First-principles data

compound & space group & system & functional & remark & surface energy [J/m^2] \\
\hline
rhombohedral Fe2 Ir3 & No. 166 & (0001) face & DFT (r2SCAN) & - & 1.8 \\
Rh3PbSn2 & P-62m & (0001) surface & DFT (r2SCAN) & - & 1.3 \\
ZnIn2SnO6 & R3 & (10-14) surface & DFT (r2SCAN) & - & 1.3 \\
hexagonal In1 N2 Ti3 & No. 194 & (20-21) face & DFT (r2SCAN) & - & 1.6 \\
tetragonal Hg1 Mg2 Se5 Zn2 & No. 119 & (100) face, 6.2-Å-thick slab & SOGGA & doubtful: it includes the strain energy of another functional's geometry & 0.4 \\
orthorhombic Ca2 Cd5 & No. 72 & (120) face & DFT (r2SCAN) & - & 0.6 \\
orthorhombic Cu2 Ge1 S1 Te2 & No. 44 & (121) face & r2SCAN+rVV10 & - & 0.5 \\
tetragonal Ba1 Bi2 Zn1 & No. 139 & (103) face, terminated by a half-occupied layer of Bi, with Ba beneath & r2SCAN+rVV10 & - & 0.6 \\
rhombohedral C1 Ca1 O4 Pa2 & No. 166 & (11-23) face & DFT (r2SCAN) & - & 1.1 \\
tetragonal Ge1 Hf1 Ti1 & No. 139 & (001) face, 7.4-Å-thick slab & DFT (LDA) & doubtful: it includes the strain energy of another functional's geometry & 2.0 \\
WC-type hafnium monosulfide & - & (11-20) face, 6.7-Å-thick slab & DFT (PBEsol) & - & 2.1 \\
orthorhombic Al20 Mo9 Zn7 & No. 69 & (011) face & DFT (r2SCAN) & - & 1.8 \\
Sr(NO3)2 & Pa-3 & (111) surface & DFT (r2SCAN) & - & 0.3 \\
monoclinic Be2 Te3 Zn1 & No. 9 & (010) face & DFT (r2SCAN) & - & 0.4 \\
rhombohedral Fe1 Na1 Se2 & No. 146 & (2-1-13) face & r2SCAN+rVV10 & perhaps lowered by a distortion & 0.4 \\
calcite-type GaBO3 & R-3c & (01-12) surface, ending in half a plane of BO over O & DFT (r2SCAN) & - & 1.3 \\
half-Heusler YPdSb & - & (100) face & r2SCAN+rVV10 & may be polar & 1.4 \\
cubic B1 Hf1 Rh3 & No. 221 & (110) face, terminated by a half-occupied layer of Rh, with HfRhB beneath & DFT (r2SCAN) & - & 2.4 \\
V5Rh3 & P-4m2 & (201) surface & DFT (r2SCAN) & - & 2.7 \\
15R-zinc sulphide & No. 160 & (11-20) face, ZnS-terminated, with ZnS beneath & DFT (r2SCAN) & - & 0.5 \\
Hg2Zn3Se3Te2 & Cm & (010) surface, 8.5 Å film & r2SCAN+D3(BJ)-ATM & doubtful: it includes the strain energy of another functional's geometry & 0.3 \\
PbIn2S4 & Pnma & (301) surface & DFT (r2SCAN) & - & 0.4 \\
tetragonal Fe1 Mn2 S3 & No. 129 & (001) face & DFT (PBEsol) & - & 0.1 \\
triclinic Co1 Cu1 La3 & No. 2 & (010) face, alternative termination, non-spin-polarized & DFT (r2SCAN) & perhaps lowered by a distortion & 0.8 \\